Task: estimate the PET-MAD-S 1.6 (machine-learned potential) result for Nb2WB6 (R-3m).
Answer: cell volume V (hexagonal axes) 245.1 Å³, number of formula units Z 3 and volume per atom 9.079 Å³

Q: What does r2SCAN give for Gd2Mo3O12 (Pba2)?
A: The cell volume V (Z = 4) is 1163 Å³.

Q: What does PBE give for CuAuO2 (R-3m)?
A: The cell volume V (hexagonal axes, Z = 3) is 146.9 Å³.

Q: What does r2SCAN give for YRhTe (F-43m)?
A: The cell volume V is 274.8 Å³ and the number of atoms in the cell is 12.

Task: estimate the HSE06+D3 result for In2GaSiS3 (P-3m1).
Answer: cell volume V 650.2 Å³, number of atoms in the cell 28 and volume per atom 23.22 Å³

Q: What does SOGGA give for Ta3Mn7FeAl (P3m1)?
A: The cell volume V (12 atoms) is 147.8 Å³.

Task: estimate the SCAN+rVV10 result for NaLiZnS2 (P3m1).
Answer: cell volume V (Z = 1) 88.56 Å³ and volume per atom 17.71 Å³

Q: What does HSE06 give for Sr2NiCuP2 (Amm2)?
A: The cell volume V (12 atoms) is 243.9 Å³ and the volume per atom is 20.32 Å³.

Q: What does PET-OMAD-S (machine-learned potential) give for rubidium hydrogen selenide (RbHSe) (P21/m)?
A: The cell volume V is 168.3 Å³ and the number of formula units Z is 2.

Q: What does r2SCAN+U give for ordered Sr0.5Ca0.5CuO2 (P4/mmm)?
A: The cell volume V is 99.44 Å³, the number of atoms in the cell is 8 and the volume per atom is 12.43 Å³.

Task: estimate the r2SCAN+rVV10 result for MgCrRh4Ga2 (P4/mmm).
Answer: cell volume V (Z = 1) 108.4 Å³ and volume per atom 13.55 Å³

Task: estimate the PBEsol result for LiVCo2 (Fm-3m).
Answer: cell volume V (16 atoms) 168.0 Å³